Within HSE06 hybrid DFT, Na2CdSnS4 in I-4, #82 is found to have a computed least direct gap of 2.97 eV, a computed band gap with spin-orbit coupling of 2.97 eV and a computed least direct gap with spin-orbit coupling of 2.97 eV.